DFT results

## SiO₂ (I4₁/amd)
HSE06 results
enthalpy of formation: -2.70 eV/atom
experiment: SiO2 (alpha, P3121): formation enthalpy = -910.94 kJ/mol (298 K)

## FrHBr₂ (C2/c)
r²SCAN+rVV10 results
hole effective mass along the b axis: 2.3 m₀
effective mass of holes at an angle of 2° to [101]: 4.2 m₀
effective mass of holes at an angle of 6° to [10−1]: 31 m₀

## Ba(ClO₃)₂·H₂O (C2/c), F dopant on an O site (FO), site 4e at 0 0.8 0.25
HSE06 results
remark: further charges may be stable
(+/0) charge transition level above the VBM: 3.06 eV
(+/0) charge transition level below the CBM: 4.04 eV
(0/-) charge transition level above the VBM: 3.61 eV
(0/-) charge transition level below the CBM: 3.49 eV

## FrKAu₂Te₂ (P-3m1)
PBEsol results
G_H: 14.22 GPa
aggregate Young's modulus Y (VRH): 37.13 GPa
C11: 79.30 GPa
C12: 50.27 GPa
C13: 11.63 GPa
C33: 31.40 GPa

## MnTiVSe2S2 (Cm)
r²SCAN and PBEsol+U results
highest polar longitudinal optical phonon frequency: 392 cm⁻¹

## Cu₂Ag (Cmcm)
LDA results
average DOS within approximately ±0.2 eV of the Fermi level: 0.310 states/eV per atom

## TiNiRuAl (F-43m)
r2SCAN results
mean atomic volume: 13.3 Å³ per atom

## HfIn₂ (Pnma)
r2SCAN results
optical reflectivity R at 450 nm: 54 %
optical reflectivity R at 550 nm: 54 %
optical reflectivity R at 633 nm: 54 %
optical reflectivity R at 650 nm: 54 %

## Hf3Zr2Al (Cmmm)
r2SCAN results
mean atomic volume: 21.4 Å³ per atom

## Sr2NiSn8 (P4/mmm)
r2SCAN results
average volume of strontium atoms by Bader partitioning: 18.5 Å^3
average volume of nickel atoms by Bader partitioning: 15.8 Å^3
average volume of tin atoms by Bader partitioning: 29.3 Å^3

## AgSb₂F₁₂ (P-1), (101) face, outermost layer 2 F, subsurface F
r²SCAN+rVV10 results
surface energy per unit area: 0.20 J/m²

## Sr₂Au₃GaSn₄ (P-4m2)
r2SCAN results
color coordinate L*: 78
a* (CIELAB colour): 2
b* value: 3
CIELAB chroma: 3

## GdSnC (P4/nmm), on the lattice of GdSnO
PBEsol results
lowest ω_opt(Γ) (< 0 if imaginary): 58.15 cm⁻¹

## Sr₂ZnBiN (P4/mmm)
HSE06 results
computed E_g^SOC: 0.00 eV

## ε-Bi₂O₃
r2SCAN results
elastic constant C44: 33.2 GPa
elastic constant C55: 14.9 GPa
elastic constant C66: 36.9 GPa

## cubic perovskite LaGaO₃
HSE06 results
computed bandgap energy: 4.73 eV
experiment: LaGaO3 (orthorhombic perovskite, Pnma): band gap = 4.4 eV

## Mg₄La₂IrRh (Amm2), Ca dopant on a Mg site (CaMg) (next to 2 Ir, 5 La, 4 Mg and 1 Rh), 1 in 12
r2SCAN results
unit cell dimension a: 8.604 Å
lattice parameter b: 4.180 Å
c: 10.46 Å
mean dopant-site bond length (CN = 12): 3.303 Å
volume change per atom: 2.488 %

## Hf2GaN (Cm)
r²SCAN+SOC results
average DOS within approximately ±0.4 eV of the Fermi level: 0.324 states/eV per atom

## C₇H₁₂ClNO₃S (P-1)
r²SCAN+rVV10 shifted to the HSE06 gap results
lowest photon energy with direct absorption coefficient α_dir ≥ 1 μm⁻¹: 4.28 eV
computed E_onset − E_g: 0.07 eV
lowest photon energy with direct absorption coefficient α_dir ≥ 10 μm⁻¹: 4.28 eV
α_direct at λ = 589 nm: 0.00 per μm
ideal solar cell efficiency for a 0.5 μm thick absorber with direct absorption only: 0.0 %

## HfZr₂Rh₂PdAl₃ (Amm2)
r2SCAN results
Zr NQCC (absolute value): 21.8 MHz
highest Zr NQR frequency: 6.31 MHz
main component V_zz of the EFG tensor at Rh: 17.5 ×10²¹ V/m²
EFG asymmetry parameter η at the Rh site: 0.02
main component V_zz of the EFG tensor at Pd: 7.70 ×10²¹ V/m²
EFG asymmetry parameter η at the Pd site: 0.12

## SrHg₂Sn₂ (C2/m), conduction electrons
r²SCAN with spin–orbit coupling results
remark: The undoped crystal's own electrons and holes change the coefficient by 10 μV/K or more up to 10²¹ per cm³ at 300 K, up to 10²¹ at 600 K and up to 10²¹ at 900 K, and the second set's often at heavier doping and lower temperature too. Those values hang on the overlap, and on giving electrons and holes the same relaxation time. r2SCAN can close a real gap
S at carrier concentration 1e+18 cm⁻³ and T = 600 K: -8 μV/K
S at carrier concentration 1e+19 cm⁻³ and T = 600 K: -8 μV/K
S at carrier concentration 1e+20 cm⁻³ and T = 600 K: -8 μV/K
S at carrier concentration 1e+21 cm⁻³ and T = 600 K: -7 μV/K

## CaIrRhO₆ (P-31m), on the lattice of SrIrRhO6
PBEsol results
average DOS within approximately ±0.4 eV of the Fermi level: 0.743 states/eV per atom
spin polarisation of the electronic states near the Fermi level: 6.12 %
largest atomic spin magnetic moment: 0.637 μ_B

## Sc₃Ni₄Sn₂ (P-3m1)
r2SCAN results
average Bader charge of Sc: 1.43 e
average Bader charge of Ni: -0.83 e
average Bader charge of Sn: -0.49 e

## NaAgCa₂Br₆ (R3)
r²SCAN+rVV10 results
main component V_zz of the EFG tensor at Na: 0.125 ×10²¹ V/m²
EFG asymmetry parameter η at the Na site: 0.00
Na NQCC (absolute value): 0.315 MHz
highest Na NQR frequency: 0.158 MHz
main component V_zz of the EFG tensor at Ag: 0.95 ×10²¹ V/m²
EFG asymmetry parameter η at the Ag site: 0.00